Calculated properties

According to r2SCAN, Na2Li2TiO4 [C2/m] has a volume of the unit cell of 195.6 Å³ and a number of atoms in the cell of 18.
According to LDA, LiAgTa2S6 [R3] has a volume of the unit cell (hexagonal axes, Z = 3) of 553.2 Å³.
At the HSE06 level, Hg3SeTe2 [C2] shows a volume of the unit cell of 389.2 Å³ and a number of atoms in the cell of 12.
According to MACE-MPA-0 (machine-learned potential), C1b NiMnSb has a volume of the unit cell (Z = 4) of 207.7 Å³ and a volume per atom of 17.31 Å³.
At the r2SCAN level, Mg4Se3Te [Cm] shows a volume of the unit cell of 448.7 Å³, a number of formula units Z of 2 and a volume per atom of 28.05 Å³.
At the GFN1-xTB (tight binding) level, germanium-II shows a volume of the unit cell (4 atoms) of 76.85 Å³ and a volume per atom of 19.21 Å³.
According to HSE03, CaCo2As2 [I4/mmm] has a volume of the unit cell (Z = 2) of 161.3 Å³.
At the r2SCAN+rVV10 level, Hf2NbTe6 [C2/m] shows a volume of the unit cell (Z = 2) of 541.4 Å³ and a volume per atom of 30.08 Å³.
According to r2SCAN, Tl2Cu5O8 [Immm] has a volume of the unit cell of 423.3 Å³ and a number of atoms in the cell of 30.
According to PBEsol, Hg3GeS2Se2 [Cmmm] has a volume of the unit cell (Z = 2) of 339.3 Å³.
At the PET-OMat-S (machine-learned potential) level, TaNbB4 [P6/mmm] shows a volume of the unit cell of 55.69 Å³ and a number of formula units Z of 1.
At the HSE06 level, K2NaAuO [P4/mmm] shows a volume of the unit cell (5 atoms) of 130.8 Å³ and a volume per atom of 26.16 Å³.